Formula; Space group; Case; Functional; Remark; Result
NiTa2O6; No. 136; -; r2SCAN meta-GGA; -; "mass density 8.45 g/cc; decomposition energy (negative if stable) -32 meV/atom; cohesive energy 6.87 eV per atom"
TiPd5; No. 65; -; r2SCAN meta-GGA; -; Fermi-level density of states 0.47 per eV per atom
Hf4Fe3Ir; No. 123; -; HSE06 hybrid DFT; doubtful; spin polarisation near the Fermi level 1.31 %
Fr2AsIBr4; No. 107; on the lattice of Fr2PIBr4; r2SCAN meta-GGA; -; "wavenumber of the lowest-lying optical phonon at the Brillouin zone centre (negative if imaginary) 26.89 1/cm; mean high-frequency relative permittivity 3.402; long-wavelength index of refraction (isotropic average) 1.844; birefringence (n_e − n_o) -0.129"